[DFT-r2SCAN] Ga3Al2P3S3 (space group Pmm2): refractive indices for light polarised (along a) = 2.610, refractive indices for light polarised (along b) = 2.493, refractive indices for light polarised (along c) = 2.574
[PBEsol+DMFT at 600 K] Ba1 Mo2 O6 Sr1 (space group Fm-3m): magnetic ions' share of the states at the poorer edge of the gap by DMFT, taken as 0 if there is no gap or a wide band sets it = 0.00 %